Calculated properties

r²SCAN+rVV10, from the Fermi surface predicts that Au2Al3 [P-3m1] has a mean free-carrier plasma frequency ω_pl of 6.71 eV.
r²SCAN+rVV10, from the Fermi surface predicts that Ge4 S5 [P-3m1] has a mean free-carrier plasma frequency ω_pl of 2.74 eV.
r²SCAN, from the Fermi surface gives the neodymium magnesium antimonide NdMgSb₂ [Pbcm] a mean free-carrier plasma frequency ω_pl of 3.27 eV.